Computed values

Within r²SCAN+rVV10, BiInSeS2 in P21/m is found to have a layer ionisation energy of 5.89 eV, a layer electron affinity of 4.19 eV, a layer thickness between outermost nuclei of 5.90 Å, a layer spacing in the crystal of 6.36 Å and a shortest contact between layers of 3.15 Å. US2I2 in #12 was studied in r²SCAN+rVV10, where its layer ionisation energy equals 5.84 eV, its layer electron affinity equals 4.86 eV, its layer thickness between outermost nuclei equals 4.08 Å, its layer spacing in the crystal equals 7.09 Å and its shortest contact between layers equals 4.08 Å.